Simulation summary

| Formula | Symmetry | Method | Result |
|---|---|---|---|
| Cu3Sn | Cmcm | r2SCAN | unit cell volume (Z = 16) 897.9 Å³ |
| orthorhombic Ga₂ZnS₄ | Aem2 | PBE | unit cell volume 611.3 Å³; number of atoms in the cell 28 |
| orthorhombic Ge₇Si | Pmm2 | MS2 | unit cell volume 180.6 Å³; number of formula units Z 1 |
| Zr2O3Te | P4/nmm | r2SCAN+rVV10 | unit cell volume (12 atoms) 184.2 Å³ |